Simulation summary

Formula; Symmetry; Theory; Remark; Formation energy referenced to the Amm2 phases of Fr2CuAgO4 and Fr2CuAgS4 [meV per atom]
Fr2CuAgSO3; Cm, No. 8; HISS; doubtful: the cell and its end members may not have kept one structure; 57.16